First-principles data

formula & space group & system & theory & result \\
\hline
2H-barium nickelate & - & - & AMSET without the carriers' screening of phonons (r2SCAN's bands fitted to HSE06's, with spin-orbit coupling) & μ$_{n}$ at 600 K from AMSET 1 cm²/(V s); (S²σ)_max (n-type, T = 600 K, AMSET) 3.5 μW/(cm K²); thermoelectric power from AMSET for 10¹⁹ electrons/cm³ at 600 K -589 uV/K; peak dimensionless figure of merit for electron carriers at 600 K with an assumed phonon thermal conductivity κ$_{ph}$ 0.20; AMSET-calculated n-type mobility at 600 K along the axis with the second-highest mobility 0.0 cm²/(V s); polar optical phonon scattering rate of electrons in the pure crystal at 600 K 1003.9 per ps \\
BaAgScTe$_{3}$ & Cmcm & temperature: 600, bands: hse06, carriers: electrons, doping: 19 & AMSET without the carriers' screening of phonons (r2SCAN's bands fitted to HSE06's, with spin-orbit coupling) & μ$_{n}$ at 600 K from AMSET 10 cm²/(V s); AMSET-calculated n-type mobility at 600 K along the axis with the second-highest mobility 5 cm²/(V s); POP share of the total electron scattering rate at 600 K (pure crystal) 100 %; polar optical phonon scattering rate of electrons in the pure crystal at 600 K 259.8 per ps; electron mobility at n = 10¹⁹ cm⁻³ and 600 K (AMSET) 10 cm²/(V s); electrical conductivity at an electron concentration of 10¹⁹ cm⁻³ and 600 K (AMSET) 16 S/cm \\
Bi$_{2}$OSe$_{2}$ & P4/nmm & - & AMSET without the carriers' screening of phonons (r2SCAN's bands fitted to HSE06's, with spin-orbit coupling) & μ$_{n}$ at 600 K from AMSET 93 cm²/(V s); (S²σ)_max (n-type, T = 600 K, AMSET) 17.4 μW/(cm K²); thermoelectric power from AMSET for 10¹⁹ electrons/cm³ at 600 K -282 uV/K; peak dimensionless figure of merit for electron carriers at 600 K with an assumed phonon thermal conductivity κ$_{ph}$ 0.71; AMSET-calculated n-type mobility at 600 K along the axis with the second-highest mobility 140 cm²/(V s); polar optical phonon scattering rate of electrons in the pure crystal at 600 K 126.7 per ps \\